Formula, Space group, Functional, Average distance from the Y site to its 6 nearest neighbors [angstrom]
Zr2YSe4, P2/m, DFT-r2SCAN, 2.845